DFT results

Within r2SCAN+rVV10, K2YbI4 (I4/mmm) is found to have a volume of the conventional unit cell of 638.3 Å³ and a number of atoms in the cell of 14.